First-principles data

We ran PBEsol on a neutral Na vacancy (site 1 of 2) in Na3GaI4 (I4/mmm) (32-atom cell) (remark: doubtful: the moment doesn't fit the electron count, so bands are partly filled on this k-mesh) and found that its computed widest gap near the Fermi level is 1.742 eV and its computed gap between filled and empty levels is 0.000 eV.
When a neutral Cu interstitial in Ag2AuGaF6 (C2/m) (30-atom cell) is calculated with SOGGA (remark: doubtful), the computed widest gap near the Fermi level is 0.267 eV.
When Ga substituting for B (site 2 of 2) in Al2B3N5 (Imm2) (6.67% Ga) is calculated with HSE06, the computed widest gap near the Fermi level is 4.456 eV and the computed gap between filled and empty levels is 4.456 eV.
We ran HSE06 on Mg_Y⁰ in Mg1 O6 Si1 Y2 (R-3, no. 148) (40-atom cell) and found that its computed widest gap near the Fermi level is 7.016 eV and its computed gap between filled and empty levels is 0.000 eV.
We ran r2SCAN+rVV10 on As1 Ga5 In3 P7 (Pmm2, no. 25) and found that its computed widest gap near the Fermi level is 1.353 eV and its computed gap between filled and empty levels is 1.353 eV.
We ran evGW0@r2SCAN on Cl_F in alpha-cristobalite-type BeF2 (1 in 16) and found that its computed widest gap near the Fermi level is 11.06 eV and its computed gap between filled and empty levels is 11.06 eV.
We ran PBEsol on F6 Ti1 Zn1 (P-31c, no. 163) and found that its computed widest gap near the Fermi level is 4.294 eV and its computed gap between filled and empty levels is 4.294 eV.
We ran HSE06 on Au3 Lu3 Sb4 (I-43d, no. 220) and found that its computed widest gap near the Fermi level is 0.985 eV and its computed gap between filled and empty levels is 0.985 eV.
When Si substituting for C in SnC2O4 (C2/c) (1 in 12) is calculated with r2SCAN, the computed widest gap near the Fermi level is 2.187 eV and the computed gap between filled and empty levels is 2.187 eV.
When Hf2PtNiSi2 (R3m) is calculated with HSE06, the computed widest gap near the Fermi level is 1.182 eV and the computed gap between filled and empty levels is 1.182 eV.
We ran HSE06 on Po_i⁰ in zincblende BePo (32-atom cell) and found that its computed widest gap near the Fermi level is 0.650 eV, its computed gap between filled and empty levels is 0.000 eV, its net spin moment of the cell is 2 μB and its largest spin moment on one atom is 0.446 μB.
We ran HSE06 on FrTl3I4 (Cmmm) and found that its computed widest gap near the Fermi level is 3.223 eV and its computed gap between filled and empty levels is 3.223 eV.
Experiment gives AgInTe2 (I-42d) a band gap of 0.96 eV (chalcopyrite). We ran HSE06 on AgInTe2 (I-42d) and found that its computed widest gap near the Fermi level is 0.943 eV and its computed gap between filled and empty levels is 0.943 eV.
When V_Rb⁰ in As2 Cu2 K3 Rb1 (Pm, no. 6) (32-atom cell) is calculated with HSE06, the computed widest gap near the Fermi level is 1.337 eV, the computed gap between filled and empty levels is 0.000 eV and the largest spin moment on one atom is 0.190 μB.
When Sc_Lu in fergusonite LuNbO4 (1 in 4) is calculated with DD-RSH-CAM, the computed widest gap near the Fermi level is 6.272 eV and the computed gap between filled and empty levels is 6.272 eV.
In experiments on CdSiAs2 (I-42d), the band gap is 1.55 eV (chalcopyrite). We ran MS0 on chalcopyrite CdSiAs2 and found that its computed widest gap near the Fermi level is 1.172 eV and its computed gap between filled and empty levels is 1.172 eV.